Simulation summary

Within r2SCAN, KHg (space group P-1) is found to have a states at Fermi level with spin-orbit coupling of 0.36 per eV per atom.

VMnNiPt (space group Pmmm) was studied in r2SCAN, where its states at Fermi level with spin-orbit coupling equals 0.47 per eV per atom and its cohesive energy with spin-orbit coupling equals 4.89 eV/atom.

Within r2SCAN, Y3RhIr2Ga2Sn (space group Amm2) is found to have a states at Fermi level with spin-orbit coupling of 0.57 per eV per atom.

MnAu3 (space group I4/mmm) was studied in r2SCAN, where its states at Fermi level with spin-orbit coupling equals 0.28 per eV per atom.

ScHfNi2Al4 (space group Amm2) was studied in r2SCAN, where its states at Fermi level with spin-orbit coupling equals 0.24 per eV per atom and its cohesive energy with spin-orbit coupling equals 4.86 eV/atom.

Within r2SCAN, Au2Zn3Ga (space group Pmc21) is found to have a states at Fermi level with spin-orbit coupling of 0.27 per eV per atom.

CaHfRh4Si4 (space group P4/mmm) was studied in r2SCAN, where its states at Fermi level with spin-orbit coupling equals 0.21 per eV per atom and its cohesive energy with spin-orbit coupling equals 5.77 eV/atom.

Rh2Pd3Pt3 (space group Pmmm) was studied in r2SCAN, where its states at Fermi level with spin-orbit coupling equals 1.35 per eV per atom.

Within r2SCAN, Sc4IrSb (space group P21/m) is found to have a states at Fermi level with spin-orbit coupling of 0.80 per eV per atom.

Within r2SCAN, Y2CoIrGa (space group Imm2) is found to have a states at Fermi level with spin-orbit coupling of 0.55 per eV per atom.

Li3Pd4Sb (space group I4/mmm) was studied in r2SCAN, where its states at Fermi level with spin-orbit coupling equals 0.28 per eV per atom.

Sc13Os3Br16 (space group Pnnm) was studied in r²SCAN+rVV10, where its states at Fermi level with spin-orbit coupling equals 0.32 per eV per atom.

Ba5Bi5Sb2 (space group C2/m) was studied in r²SCAN+rVV10, where its states at Fermi level with spin-orbit coupling equals 0.36 per eV per atom.

Ca5Zn2Sn5 (space group Immm) was studied in r2SCAN, where its states at Fermi level with spin-orbit coupling equals 0.25 per eV per atom.

WMnAs2 (space group Pmn21) was studied in r2SCAN, where its states at Fermi level with spin-orbit coupling equals 0.30 per eV per atom.

W3Mo (space group P2/m) was studied in r2SCAN, where its states at Fermi level with spin-orbit coupling equals 0.40 per eV per atom.